DFT results

With r²SCAN, we obtain for NiAgCu3 (Imm2, no. 44) a unit-cell volume of 124.1 Å³ and a number of atoms in the cell of 10.

With r²SCAN, we obtain for Y2WO6 (Cmce, no. 64) a conventional cell volume of 467.0 Å³, a number of formula units Z of 4 and a volume per atom of 12.97 Å³.

Calculations on SnSiS2Se2 (C2, no. 5) with GGA-PBEsol yield a unit-cell volume of 317.0 Å³ and a number of atoms in the cell of 12.

Calculations on RuFe2Pd (P4/mmm, no. 123) with r²SCAN (remark: doubtful) yield a cell volume V (Z = 1) of 54.59 Å³.